At the PET-MAD-S 1.6 (machine-learned potential) level, Al2TeSSe (Cc, #9) shows a volume of the conventional unit cell (20 atoms) of 576.2 Å³.

According to rigid-ion Morse (force field), Ge2SnSiO8 (Immm, #71) has a volume of the conventional unit cell (24 atoms) of 235.4 Å³.

At the DFT-PBEsol level, ZrPd2Cu (I4/mmm, #139) shows a unit cell volume (Z = 2) of 121.3 Å³.

According to DFT (r2SCAN), La2Bi2Ti3O12 (Pc, #7) has a unit cell volume (Z = 2) of 486.8 Å³.

According to DFT-PBEsol, Y2ScInAs4 (I-4m2, #119) has a volume of the unit cell (Z = 2) of 366.3 Å³.

According to PET-MAD-S 1.6 (machine-learned potential), Ir2Pd3 (C2/m, #12) has a unit cell volume of 145.7 Å³, a number of atoms in the cell of 10 and a volume per atom of 14.57 Å³.

At the DFT (r2SCAN) level, Bi2ZnF8 (C2/m, #12) shows a volume of the conventional unit cell (22 atoms) of 317.7 Å³.

At the DFT-PBEsol level, Cs2Rb2AgAuP2 (C2, #5) shows a conventional cell volume of 508.9 Å³ and a number of formula units Z of 2.

According to DFT (r2SCAN), InGa2 (I4/mmm, #139) (remark: doubtful: the k-mesh, or the interpolation on it, may be too coarse) has a cell volume of 125.6 Å³ and a number of atoms in the cell of 6.

According to r2SCAN+SOC, SrPdIn4 (Cmcm) has a cell volume (24 atoms) of 591.9 Å³.

At the r2SCAN+rVV10 level, Ni2S3 (Pmn2_1, #31) shows a unit cell volume of 745.0 Å³ and a number of atoms in the cell of 50.

According to DFT (r2SCAN), Hf3Fe4Ga (R-3m, #166) has a volume of the unit cell (hexagonal axes) of 341.6 Å³ and a number of formula units Z of 3.

According to hybrid DFT (HSE06), Cs3RbCd4O2Se4 (P1, #1) has a cell volume V of 415.9 Å³ and a number of atoms in the cell of 14.

At the DFT (r2SCAN) level, CoPt2 (Cmcm, #63) shows a volume of the unit cell of 169.1 Å³ and a number of formula units Z of 4.

At the PW91 level, Ge3N4 (I-43d, #220) shows a unit cell volume of 324.8 Å³, a number of formula units Z of 4 and a volume per atom of 11.60 Å³.

According to AM05, RuCoAl2 (Cmmm, #65) has a unit cell volume (Z = 2) of 98.20 Å³.